formula, symmetry, theory, maximum local spin magnetic moment μ_spin within a sphere [μ_B]
CoBr2·6H2O, C2/m, r2SCAN+U+rVV10, 2.61